Computed values

BeTm₂B₃C₂ (Pmc2₁) | r2SCAN | share of the positive part of the expansion at 300 K that modes with a negative Grüneisen parameter cancel, by r2SCAN 0.00 % | mean linear thermal expansion at 300 K in the full quasi-harmonic approximation by r2SCAN 6.8 10⁻⁶/K
Bi₂PbTe₄ (R-3m) | r²SCAN+rVV10 | share of the positive part of the expansion at 300 K that modes with a negative Grüneisen parameter cancel, by r2SCAN 0.00 % | lowest thermal expansion in any direction at 300 K by r2SCAN 13.6 10⁻⁶/K | highest thermal expansion in any direction at 300 K by r2SCAN 18.1 10⁻⁶/K
TiPt₂O₆ (P-31m) | r2SCAN | share of the positive part of the expansion at 300 K that modes with a negative Grüneisen parameter cancel, by r2SCAN 0.00 % | mean linear thermal expansion at 300 K in the full quasi-harmonic approximation by r2SCAN 5.4 10⁻⁶/K